Calculated properties

HSE06 hybrid DFT predicts that CsKPdC2 (P3m1, no. 156) has a lattice constant a of 5.468 Å, a length of lattice vector c of 5.286 Å, a crystallographic density Dx of 3.670 g/cm3 and a mean nearest-neighbor separation of 2.184 Å.